First-principles data

compound; space group; case; functional; remark; result
AcSF; No. 129; H interstitial; HSE06; -; "trap level Et − Ev (+/-) 2.59 eV; trap depth Ec − Et (+/-) 0.32 eV"
rock-salt SrTe; No. 225; substitutional Fe impurity at the Sr site; r²SCAN+rVV10 with HSE06 band edges; -; "trap level Et − Ev (+/0) 0.51 eV; donor ionization energy (+/0) 1.94 eV; acceptor ionization energy (0/-) 1.68 eV; trap depth Ec − Et (0/-) 0.76 eV"
TiGeO4; No. 14; Ge vacancy; r²SCAN with HSE06 band edges; further charges may be stable; "trap level Et − Ev (+/4-) 0.96 eV; trap depth Ec − Et (+/4-) 2.26 eV"
GeSb2Te4; No. 160; Sb-on-Ge antisite defect; HSE06; -; "trap level Et − Ev (+/0) 0.40 eV; donor ionization energy (+/0) 0.00 eV"
wurtzite ZnO; -; substitutional As impurity at the Zn site; r²SCAN with HSE06 band edges; further charges may be stable; "trap level Et − Ev (3+/+) 1.61 eV; trap depth Ec − Et (3+/+) 0.92 eV"
Ca2Zr3O8; C2/m; interstitial Zr; HSE06; -; "trap level Et − Ev (4+/3+) 3.79 eV; trap depth Ec − Et (4+/3+) 1.61 eV; trap level Et − Ev (+/0) 4.67 eV; donor ionization energy (+/0) 0.72 eV"
rutile MgF2; No. 136; substitutional Li impurity at the Mg site; r²SCAN with HSE06 band edges; further charges may be stable; "acceptor ionization energy (0/-) 2.89 eV; trap depth Ec − Et (0/-) 6.58 eV"
Al2GeO4F2; No. 62; F-on-O antisite defect, Wyck. 4c, x/a = 0.03, y/b = 0.25, z/c = 0.28; HSE06; -; "trap level Et − Ev (+/0) 4.94 eV; donor ionization energy (+/0) 1.52 eV; acceptor ionization energy (0/-) 5.16 eV; trap depth Ec − Et (0/-) 1.30 eV"